DFT results

compound & space group & case & method & remark & highest Γ-point phonon frequency [cm⁻¹] \\
\hline
Ta4Cr3 & I4/mmm & - & MACE-MPA-0 (machine-learned potential) & without LO-TO splitting & 262 \\
Sr$_2$HfS$_4$ & #55 & +0.5% axial strain in the [010] direction & PBEsol & without LO-TO splitting & 330 \\
ordered Si$_{0.5}$Ge$_{0.5}$O$_2$ & #1 & - & PBEsol & without LO-TO splitting & 1086 \\
TiNbAl4 & F-43m & - & rev-vdW-DF2 & without LO-TO splitting & 553 \\
C$_{12}$H$_{12}$S$_4$ & #14 & at 4 gigapascals & MACE-MPA-0+D3(BJ) (machine-learned potential) & without LO-TO splitting & 3042 \\
La4Ti3O12 & R-3 & -1.2% biaxial strain in the (11-20) plane & r²SCAN & without LO-TO splitting & 769 \\
Ca$_3$CuIrO$_6$ & #15 & - & r²SCAN & without LO-TO splitting & 662 \\
Li$_4$ZrS$_4$ & #121 & - & PET-OMAD-S+D3(BJ) (machine-learned potential) & without LO-TO splitting & 474 \\
CaLa$_2$YRu & #123 & - & PBEsol & without LO-TO splitting & 179 \\
Cd2Zn3Se4Te & Imm2 & - & PBEsol & without LO-TO splitting & 217 \\
A15 V$_3$Ge & #223 & - & GAM & without LO-TO splitting & 293 \\
TaNb$_2$SiC$_4$ & #156 & at 4.5 gigapascals & PET-OMat-S (machine-learned potential) & without LO-TO splitting & 708 \\
BaAg$_2$SnTe$_3$S & #1 & - & r2SCAN+rVV10 & without LO-TO splitting & 325 \\
L12 Ni3Sn & Pm-3m & - & LDA & without LO-TO splitting & 271 \\
CrB-type VB & - & -2.4% axial strain in the [010] direction & HSE06 & without LO-TO splitting & 794 \\
Ni$_8$Ge & #139 & - & r²SCAN & without LO-TO splitting & 272 \\